According to r2SCAN+rVV10, YAgRbCl5 [C2/c] has an energy above the convex hull of 52 meV atom⁻¹, a cohesive energy of the solid of 3.95 eV atom⁻¹ and a crystallographic density D_x of 3.21 g/cm3.
According to r²SCAN, Bi2Ca2O5 [P21/c] has an energy above the convex hull of 51 meV atom⁻¹, a cohesive energy of the solid of 4.67 eV atom⁻¹, a crystallographic density D_x of 6.77 g/cm3 and a heat of formation with spin-orbit effects included of -2.038 eV atom⁻¹. As measured, Bi2Ca2O5 (P-1) has a density of 6.468 g/cm³ (from XRD lattice parameters).
At the r2SCAN+U level, NiThF6 [Fm-3m] shows an energy above the convex hull of 101 meV atom⁻¹, a crystallographic density D_x of 4.43 g/cm3 and a heat of formation with spin-orbit effects included of -3.549 eV atom⁻¹.
According to r2SCAN+U, perovskite-type copper(II) tantalate [Pmmm] has an energy above the convex hull of 0.0 meV atom⁻¹, a crystallographic density D_x of 8.13 g/cm3 and a heat of formation with spin-orbit effects included of -2.666 eV atom⁻¹.